DFT results

Ti₃Fe₄Al (space group P4/mmm); r²SCAN; energy above hull 68 meV/atom; cohesive energy 4.76 eV/atom; states at Fermi level 0.35 per eV per atom; unenhanced Sommerfeld coefficient 6.56 mJ/(mol K²); density 6.62 g/cm³
EuBi₂O₄At (space group P4/mmm); r²SCAN; energy above hull 0.0 meV/atom; states at Fermi level 0.20 per eV per atom; unenhanced Sommerfeld coefficient 3.84 mJ/(mol K²); density 9.02 g/cm³; formation energy with spin-orbit coupling -1.714 eV/atom
V₅WCr₄ (space group P4/mmm); r²SCAN; energy above hull 40 meV/atom; cohesive energy 4.51 eV/atom; states at Fermi level 0.90 per eV per atom; unenhanced Sommerfeld coefficient 21.2 mJ/(mol K²); density 8.19 g/cm³; formation energy with spin-orbit coupling 0.020 eV/atom
V₂NiB₂ (space group P4/mbm); r²SCAN; energy above hull 87 meV/atom; cohesive energy 5.93 eV/atom; states at Fermi level 0.71 per eV per atom; unenhanced Sommerfeld coefficient 8.40 mJ/(mol K²); density 6.53 g/cm³
Pd₃Pt₂Au₄ (space group C2/m); r²SCAN; energy above hull 57 meV/atom; cohesive energy 4.18 eV/atom; states at Fermi level 0.71 per eV per atom; unenhanced Sommerfeld coefficient 15.12 mJ/(mol K²); density 17.15 g/cm³; formation energy with spin-orbit coupling -0.038 eV/atom
CaLaY₂Sb₄ (space group P2/m); r²SCAN+rVV10; energy above hull 52 meV/atom; cohesive energy 4.59 eV/atom; states at Fermi level 0.40 per eV per atom; unenhanced Sommerfeld coefficient 7.60 mJ/(mol K²); density 5.55 g/cm³; formation energy with spin-orbit coupling -1.311 eV/atom
Ca₄Ni₃Cu (space group Pmm2); r²SCAN; energy above hull 41 meV/atom; cohesive energy 3.34 eV/atom; states at Fermi level 0.55 per eV per atom; unenhanced Sommerfeld coefficient 10.48 mJ/(mol K²); density 3.74 g/cm³
Ca28Al11 (space group Imm2); r²SCAN; energy above hull 9 meV/atom; cohesive energy 2.69 eV/atom; states at Fermi level 0.20 per eV per atom; unenhanced Sommerfeld coefficient 18.3 mJ/(mol K²); density 1.86 g/cm³
La₂NiGe₃ (space group Fmmm); r²SCAN; energy above hull 0.0 meV/atom; cohesive energy 4.90 eV/atom; states at Fermi level 0.52 per eV per atom; unenhanced Sommerfeld coefficient 7.38 mJ/(mol K²); density 6.88 g/cm³
TiNi4Ge (space group C2/m); r²SCAN; energy above hull 95 meV/atom; cohesive energy 4.87 eV/atom; states at Fermi level 0.56 per eV per atom; unenhanced Sommerfeld coefficient 7.92 mJ/(mol K²); density 8.44 g/cm³
ScFe6Al6 (space group Immm); r²SCAN; energy above hull 0.0 meV/atom; cohesive energy 4.46 eV/atom; states at Fermi level 0.43 per eV per atom; unenhanced Sommerfeld coefficient 13.3 mJ/(mol K²); density 5.04 g/cm³
Rb₄NaNp₃Se₈ (space group R-3m); r²SCAN+rVV10; energy above hull 17 meV/atom; cohesive energy 4.19 eV/atom; states at Fermi level 0.30 per eV per atom; unenhanced Sommerfeld coefficient 11.2 mJ/(mol K²); density 5.69 g/cm³; formation energy with spin-orbit coupling -1.625 eV/atom
Rh₂VO₆ (space group P321); r²SCAN; energy above hull 44 meV/atom; cohesive energy 5.13 eV/atom; states at Fermi level 0.39 per eV per atom; unenhanced Sommerfeld coefficient 8.37 mJ/(mol K²); density 6.50 g/cm³
Ni2RhSb (space group I-4m2); r²SCAN; energy above hull 104 meV/atom; cohesive energy 4.48 eV/atom; states at Fermi level 0.69 per eV per atom; unenhanced Sommerfeld coefficient 6.48 mJ/(mol K²); density 10.52 g/cm³; formation energy with spin-orbit coupling -0.154 eV/atom
NiCuSn₂ (space group P2₁/m); r²SCAN; energy above hull 106 meV/atom; cohesive energy 3.78 eV/atom; states at Fermi level 0.35 per eV per atom; unenhanced Sommerfeld coefficient 3.28 mJ/(mol K²); density 8.76 g/cm³; formation energy with spin-orbit coupling -0.010 eV/atom
Hf₂PtAs (space group P2₁/m); r²SCAN; energy above hull 102 meV/atom; cohesive energy 6.40 eV/atom; states at Fermi level 0.38 per eV per atom; unenhanced Sommerfeld coefficient 3.60 mJ/(mol K²); density 13.87 g/cm³; formation energy with spin-orbit coupling -1.086 eV/atom
TmSnGe (space group Cmcm); r²SCAN (remark: 4f levels left out); energy above hull 2 meV/atom; states at Fermi level 0.39 per eV per atom; unenhanced Sommerfeld coefficient 2.73 mJ/(mol K²); density 8.73 g/cm³; formation energy with spin-orbit coupling -0.631 eV/atom
Sc₂CSe (space group R-3m); r²SCAN; energy above hull 7 meV/atom; cohesive energy 5.93 eV/atom; states at Fermi level 0.05 per eV per atom; unenhanced Sommerfeld coefficient 0.48 mJ/(mol K²); density 4.60 g/cm³
Ti3Nb2Rh (space group Cmmm); r²SCAN; energy above hull 57 meV/atom; cohesive energy 5.67 eV/atom; states at Fermi level 1.05 per eV per atom; unenhanced Sommerfeld coefficient 14.88 mJ/(mol K²); density 7.32 g/cm³
BaAu₂ZnGa (space group I-4m2); r²SCAN; energy above hull 20 meV/atom; cohesive energy 3.22 eV/atom; states at Fermi level 0.43 per eV per atom; unenhanced Sommerfeld coefficient 5.10 mJ/(mol K²); density 9.62 g/cm³; formation energy with spin-orbit coupling -0.601 eV/atom
Hf₂Ni₂Pd₂InAl (space group P-4m2); r²SCAN; energy above hull 68 meV/atom; cohesive energy 5.15 eV/atom; states at Fermi level 0.59 per eV per atom; unenhanced Sommerfeld coefficient 11.12 mJ/(mol K²); density 10.91 g/cm³; formation energy with spin-orbit coupling -0.626 eV/atom
LaPdTl (space group P-62m); r²SCAN; energy above hull 0.0 meV/atom; cohesive energy 4.12 eV/atom; states at Fermi level 0.71 per eV per atom; unenhanced Sommerfeld coefficient 5.04 mJ/(mol K²); density 10.11 g/cm³; formation energy with spin-orbit coupling -0.779 eV/atom
Ba₄In₃Ge (space group Pmm2); r²SCAN; energy above hull 36 meV/atom; cohesive energy 3.00 eV/atom; states at Fermi level 0.21 per eV per atom; unenhanced Sommerfeld coefficient 4.00 mJ/(mol K²); density 5.06 g/cm³
Sr₂InGaN (space group P2₁/m); r²SCAN+rVV10; energy above hull 54 meV/atom; cohesive energy 3.55 eV/atom; states at Fermi level 0.36 per eV per atom; unenhanced Sommerfeld coefficient 4.30 mJ/(mol K²); density 4.85 g/cm³